Calculated properties

When NiGeOS in P4/nmm is calculated with r2SCAN meta-GGA (remark: doubtful: it includes the strain energy of another functional's geometry), the E_form is -0.57 eV atom⁻¹.